Computed values

[PET-OMAD-S (machine-learned potential)] beta-Ge3N4 (P63/m): volume of the unit cell (Z = 2) = 173.2 Å³